First-principles data

Calculations on CrSnS2 (R-3m) (spins 120° spiral) with HISS yield a density of states within about 0.4 eV of the Fermi energy of 0.132 states/eV per atom, a highest spin moment of any atom of 2.766 μ_B and an energy relative to the ferromagnetically initialized state of -0.904 meV per Cr atom. Calculations on Co3Fe2Pt3 (Pmmm) with vdW-DF2 yield a density of states within about 0.4 eV of the Fermi energy of 1.067 states/eV per atom, a DOS spin polarization near E_F of -33.99 % and a highest spin moment of any atom of 2.810 μ_B. With GGA-PBEsol, we obtain for neutral Ni on the Ru site (NiRu) (next to 1 Ni, 5 Ru and 7 Ta) in NiRu6Ta5 (Immm) (24-atom cell) a density of states within about 0.4 eV of the Fermi energy of 0.682 states/eV per atom. Calculations on a neutral Mg monovacancy (VMg) in Ga3Mg2Ru (R-3m) (24-atom cell) with HISS yield a density of states within about 0.4 eV of the Fermi energy of 0.317 states/eV per atom. Calculations on a Ga-for-Sn substitution (GaSn) in Mg2SiSnSr (I4mm) (1 in 5) with AM05 yield a density of states within about 0.4 eV of the Fermi energy of 0.362 states/eV per atom. With r²SCAN, we obtain for Li3Lu3ZnAg2 (P-6) a density of states within about 0.4 eV of the Fermi energy of 0.733 states/eV per atom, a highest zone-center phonon frequency of the computed cell of 389.1 cm^-1 and an energy of mixing ΔE_mix (reference states: LiLuZn and LiLuAg, both in space group P-62m) of 1.054 meV atom⁻¹. Calculations on a Br-for-Te substitution (BrTe) (site 1 of 2) in GeSe2Te3Y6 (C2/m) (1 in 9) with N12 yield a density of states within about 0.4 eV of the Fermi energy of 0.426 states/eV per atom. With TM, we obtain for Ga substituting for Sn (site 4 of 6) in Pd6NiAu2Sn6 (P3m1) (1 in 18) a density of states within about 0.4 eV of the Fermi energy of 0.409 states/eV per atom. With TM, we obtain for Nb2NiPt (Pmm2) (1 + 1 superlattice) a density of states within about 0.4 eV of the Fermi energy of 0.940 states/eV per atom. With GGA-PBEsol, we obtain for CaAu2AgZn2 (P-3m1) a density of states within about 0.4 eV of the Fermi energy of 0.359 states/eV per atom. Calculations on Cu15FeIn4Mg4 (R3m) with r²SCAN yield a density of states within about 0.4 eV of the Fermi energy of 0.406 states/eV per atom, a DOS spin polarization near E_F of -4.87 % and a highest spin moment of any atom of 2.977 μ_B. With MS2, we obtain for Ni5Sc (P6/mmm) a density of states within about 0.4 eV of the Fermi energy of 0.785 states/eV per atom, a DOS spin polarization near E_F of -40.54 % and a highest spin moment of any atom of 0.471 μ_B. With GGA-PBEsol, we obtain for Ir10NiPt (I4/mmm) a density of states within about 0.4 eV of the Fermi energy of 1.079 states/eV per atom, a G_VRH of 206.0 GPa, a polycrystalline Young's modulus (Hill) of 519.1 GPa, a highest zone-center phonon frequency of the computed cell of 201.7 cm^-1, an energy of mixing ΔE_mix (reference states: Ir5Pt and Ir5Ni, both in space group P4/mmm) of -0.864 meV atom⁻¹ and a Poisson's ratio (Voigt–Reuss–Hill average) of 0.260. With rev-vdW-DF2, we obtain for a Hg-for-Ag substitution (HgAg) in silver orthoarsenate (P-43n) (1 in 12) a density of states within about 0.4 eV of the Fermi energy of 0.073 states/eV per atom. Calculations on a Cu-for-Mn substitution (CuMn) (site 1 of 2) in CoMn4Ni15 (P4/mmm) (25% Cu) with GGA-PBEsol yield a density of states within about 0.4 eV of the Fermi energy of 1.179 states/eV per atom, a DOS spin polarization near E_F of -18.49 %, a net μ_spin per cell of 18.98 μ_B and a highest spin moment of any atom of 3.114 μ_B. With N12, we obtain for Fe2Ge3Mn4Si3 (Imm2) a density of states within about 0.4 eV of the Fermi energy of 0.604 states/eV per atom, a DOS spin polarization near E_F of -11.02 % and a highest spin moment of any atom of 1.862 μ_B.